Computed values

When SnO (P4/nmm) is measured, the density is 6.32 g/cm³ (black tetragonal) and the cohesive energy is 4.3 eV per atom (heat of atomization of crystalline solid).
Task: estimate the DFT-r2SCAN result for alpha-stannous oxide.
Answer: calculated density 6.25 g cm⁻³, formation energy with respect to competing phases 41 meV atom⁻¹ and E_coh per atom 4.41 eV per atom

Q: What does r2SCAN+rVV10 give for KTmZrSe4 (space group Pnma)?
A: The bulk modulus B is 51 GPa.

Task: estimate the DFT-HSE06 result for CeNiMg3Al (space group Cmcm) (remark: doubtful: it relaxed to a cell whose proportions differ from the given one's by over 8%).
Answer: formation energy per atom -0.3 eV per atom

Q: What does DFT-r2SCAN give for HfNb3Ga2C2 (space group P3m1)?
A: The N(E_F) is 0.35 per eV per atom.

Q: What does DFT-r2SCAN give for Rb4IO5 (space group I4)?
A: The formation energy per atom is -1.2 eV per atom.

Q: What does r2SCAN+rVV10 give for Ca2ZrSe4 (space group Pbam) (at a temperature of 300 K)?
A: The median mean free path of heat carriers is 7.0 nm, the κ-weighted median phonon speed is 2.1 km/s and the median phonon lifetime (heat-carrying modes) is 3.4 ps.

Q: What does PBE0 give for a complex of N replacing O and N replacing O (N_O–N_O) in ZnO (zinc(II) oxide) (remark: the host may rearrange around N_O–N_O(+3); the host may rearrange around N_O(+3))?
A: The binding energy E_b (positive means attraction) for (N_O-N_O)[3+] formed from N_O[0] + N_O[3+] is 3.75 eV.

Task: estimate the r2SCAN+rVV10 result for Mg3PtPd2 (space group P4/mmm).
Answer: cell volume per atom 15 Å³ per atom

Q: What does r2SCAN+U+rVV10 and HSE06 give for ungemachite (K3Na8Fe(NO3)2(SO4)6·6H2O)?
A: The highest polar LO phonon frequency is 3557 cm⁻¹.

Task: estimate the DFT-r2SCAN result for Pt8Si (space group I4/mmm).
Answer: shear elastic modulus 48.1 GPa, Young's modulus E 136 GPa, Poisson's coefficient ν 0.41, calculated density 19.6 g cm⁻³, K 267 GPa and universal elastic anisotropy index 1.9

Q: What does HSE12 give for ZrCu2Zn (space group Fm-3m)?
A: The lowest optical-branch frequency at the BZ center (negative for an imaginary mode) is 139.1 cm⁻¹.

Task: estimate the r2SCAN+rVV10 with HSE06 band edges result for a P-3m1 Ge2Sb2Te5 (0001)/Pca21 ZrO2 (100) stack.
Answer: VBO (Ge2Sb2Te5 − ZrO2) 3.49 eV and CBO (Ge2Sb2Te5 − ZrO2) -1.68 eV

Q: What does r2SCAN+rVV10 with HSE06 band edges give for Br on Se's site in Sr4Se3S (space group P4/mmm) (site 1c at 0.5 0.5 0)?
A: The trap level E_t − E_v (+/0) is 3.05 eV and the trap depth E_c − E_t (+/0) is 0.05 eV.

Q: What does PET-MAD-S 1.6 (machine-learned potential) give for Rb2TlAuH6 (space group Fm-3m)?
A: The modulus of rigidity (Hill average) is 20.39 GPa, the VRH Young's modulus is 48.03 GPa, the Poisson's ratio (Voigt–Reuss–Hill average) is 0.178, the longitudinal wave speed c_L in a polycrystal is 2.854 km/s, the shear sound speed (polycrystalline) is 1.786 km/s and the Θ_D (elastic) is 237.4 K.

Task: estimate the HSEsol result for Zr replacing Nb (Zr_Nb) in YNbN2 (space group P63/mmc) (1 in every 8 substituted).
Answer: near-Fermi-level density of states (DOS, window half-width ≈ 0.4 eV) 0.103 states/eV per atom

Task: estimate the r2SCAN shifted to the HSE06 gap result for KLiAgF6 (space group C2).
Answer: long-wavelength index of refraction 1.70, electronic dielectric constant 2.90, refractive index n (λ = 589 nm) 1.82, zero-frequency electronic birefringence Δn(0) 0.083, birefringence (λ = 589 nm) 0.170 and direct absorption onset at α = 1 μm⁻¹ 2.26 eV

Q: What does DFT-r2SCAN give for Bi3AlMo2O12 (space group C2/c)?
A: The hull distance is 1 meV atom⁻¹, the E_coh per atom is 5.10 eV per atom, the calculated density is 7.06 g cm⁻³ and the formation energy per atom including spin-orbit coupling is -1.916 eV per atom.

Q: What does r2SCAN+U give for CeCu2O4 (space group I41/a)?
A: The computed minimum direct energy gap is 1.24 eV.

Task: estimate the TASK result for Sn replacing vanadium (Sn_V) in palmierite-type strontium orthovanadate (12.5% Sn substitution).
Answer: total magnetic moment per cell 1 Bohr magnetons

Task: estimate the DFT-r2SCAN result for Fe5Co2 (space group C2/m).
Answer: N_3d(E_F) of Fe in states/(eV·Fe atom) 0.33 and N_3d(E_F) of Co in states/(eV·Co atom) 0.25

Q: What does DFT-r2SCAN give for Mg2Rh4GaGe (space group P4/mmm)?
A: The shear elastic modulus is 93.1 GPa, the Young's modulus E is 238 GPa, the Poisson's coefficient ν is 0.28, the calculated density is 9.04 g cm⁻³, the K is 179 GPa and the universal elastic anisotropy index is 0.00.

Task: estimate the BEEF-vdW result for Y4Si5Ge (space group C2/m).
Answer: near-Fermi-level density of states (DOS, window half-width ≈ 0.2 eV) 0.281 states/eV per atom

Task: estimate the DFT-r2SCAN result for YMgAg6 (space group C2/m).
Answer: optical dielectric constant (real part, 633 nm) -9.6 and Im(ε) at 633 nm 14

Task: estimate the r2SCAN+rVV10 result for BiAl2Se5 (space group C2/m).
Answer: net spin moment 0.0 μ_B/atom